Calculated properties

Formula & Symmetry & Case & Theory & Remark & Result & measured \\
\hline
Mn₄CuO₈ & C2/m & - & r2SCAN+U & - & Cu 3d PDOS per atom integrated over occupied states 9.2; normalized first moment of the occupied Cu 3d projected density of states about the VBM -3.76 eV; Mn 3d PDOS per atom integrated over occupied states 4.8; normalized first moment of the occupied Mn 3d projected density of states about the VBM -4.29 eV; O 2p PDOS per atom integrated over occupied states 5.0; normalized first moment of the occupied O 2p projected density of states about the VBM -3.78 eV & - \\
ZnNi₄Co₂ & C2/m & - & DFT (r2SCAN) & - & magnetization 0.89 T; DOS spin polarization at EF -61 % & - \\
Sr3Ga3Ge2TaO14 & P321 & - & HSE06+BSE & - & Eb^exc of the direct-exciton ground state 0.782 eV; energy of the first bright exciton 4.655 eV; index of refraction n at a wavelength of 589 nm accounting for electron-hole attraction 1.936 & - \\
AgTmSe₂ & P2₁2₁2₁ & point defect F(Se), 4a site (0.23, 0.58, 0.73), most favorable growth conditions for the defect & r2SCAN with HSE06 band edges & - & defect formation energy at mid-gap 1.81 eV & - \\
Al2N3H3 & Cmc21 & - & an optimally tuned hybrid (PBE-based) & - & computed Eg,dir − Eg,fund (OT hybrid functional) 0.00 eV; tuned SR EXX fraction 30.1 %; ⟨r²⟩ − ⟨r⟩² of the Wannier function used for tuning 3.90 Å² & - \\
Ga₈In & I4/mmm & - & DFT (r2SCAN) & - & R(450 nm) 93 %; R(550 nm) 92 %; R(633 nm) 92 %; R(650 nm) 92 % & - \\
CuMgSe₂O₆ & C2/m & 600 K & DFT (r2SCAN) & - & κL along a in a single 100 nm grain 2.1 W/mK; intragrain lattice thermal conductivity along b for a grain size of 100 nm 4.8 W/mK; grain-interior phonon thermal conductivity parallel to c at 100 nm grain size 3.0 W/mK & - \\
Ca3SiO5 & P4/nmm & - & an estimate of Ce³⁺'s light (r2SCAN+U ΔSCF and a learned potential's force constants, scaled to measurement) & - & estimated Ce³⁺ 5d→4f emission energy 2.72 eV & - \\
AlN & F4̄3m & - & DFT (r2SCAN) & - & maximum polar LO phonon wavenumber 911 cm^-1 & zone-centre LO phonon 902 cm⁻¹ (zincblende) \\
NpCaCsBr₆ & P3̄1c & - & r2SCAN+rVV10 & - & ΔE_hull 58 meV per atom; atomization energy per atom 3.93 eV per atom; mass density 4.01 g/cm³; SOC-corrected formation energy -2.033 eV per atom & - \\
ferberite (WFeO₄) & P2/c & - & r2SCAN+U shifted to the HSE06 gap & - & computed blueshift of the absorption onset from the bandgap 0.24 eV; direct absorption edge (α = 10 μm⁻¹) 3.75 eV; optical absorption coefficient for vertical transitions at a wavelength of 589 nm 0.00 per μm; η_max of an ideal 0.5 μm thick solar cell (direct transitions only) 13.0 % & - \\
Ta₄Ge & P2 & - & DFT (r2SCAN) & - & E_form -0.21 eV per atom & - \\
AlNiAgF₆ & P3̄1c & - & r2SCAN+U shifted to the HSE06 gap & - & direct absorption edge (α = 1 μm⁻¹) 5.37 eV; computed blueshift of the absorption onset from the bandgap 0.47 eV; direct absorption edge (α = 10 μm⁻¹) 5.50 eV; optical absorption coefficient for vertical transitions at a wavelength of 589 nm 0.00 per μm; η_max of an ideal 0.5 μm thick solar cell (direct transitions only) 0.0 % & - \\
CaTlRbCl₆ & P312 & - & hybrid DFT (HSE06) & - & computed minimum direct band gap 3.76 eV; computed SOC-corrected band gap 3.74 eV; computed minimum direct band gap with spin-orbit coupling 3.75 eV & - \\
Cr(110) in contact with β-gallia-structured Ga₂O₃(100) & - & - & r2SCAN+rVV10 & this method failed a lab check: a work of adhesion's change between two substrates & work of separation (WoS) 1.34 J m-2; W_adh (upper limit 2 × metal surface energy) 1.34 J m-2; Young contact angle θY 125 ° & - \\
Mg₄GeW₂O₁₂ & R3̄ & temperature: 300 & Boltzmann equation in PET-MAD, on a structure that the potential relaxed and DFT didn't & - & coherence fraction κC/κL at 300 K (MLIP, BTE) 7.68 %; fraction of the scattering of heat-carrying phonons arising from four-phonon (4ph) processes at 300 K in a Boltzmann transport calculation with a machine learning interatomic potential (MLIP) 2.9 %; MLIP-BTE mean free path Λ50 at 50% thermal conductivity accumulation at 300 K 37.7 nm; 300 K lattice thermal conductivity (LTC) along a from the Peierls–Boltzmann equation using a machine-learned potential 7.68 W/mK; bb component of the lattice thermal conductivity tensor at 300 K (BTE with MLIP force constants) 7.68 W/mK; κL along c at 300 K (MLIP-BTE) 6.09 W/mK & - \\